DFT results

Task: estimate the r2SCAN+U result for TiW2O6 in #113.
Answer: unit cell volume (Z = 8) 812.2 Å³ and volume per atom 11.28 Å³

Q: What does r²SCAN give for La9O9(O3)(O2)4 in #12?
A: The unit cell volume is 1793 Å³, the number of formula units Z is 4 and the volume per atom is 15.46 Å³.

Task: estimate the r²SCAN result for SrNiSn3 in #107.
Answer: unit cell volume 245.9 Å³, number of formula units Z 2 and volume per atom 24.59 Å³

Q: What does r2SCAN+rVV10 give for Pb2BrCl3 in #11?
A: The unit cell volume is 318.1 Å³ and the number of atoms in the cell is 12.